compound & symmetry & theory & isochoric heat capacity (50 K) [J/(mol K)] & isochoric heat capacity (100 K) [J/(mol K)] & isochoric heat capacity (200 K) [J/(mol K)] & isochoric heat capacity (298 K) [J/(mol K)] & isochoric heat capacity (600 K) [J/(mol K)] & isochoric heat capacity (1000 K) [J/(mol K)] \\
\hline
AuCuF$_6$ & R-3 & DFT-r2SCAN & 33.6 & 86.4 & 147.2 & 171.2 & 192.0 & 196.8 \\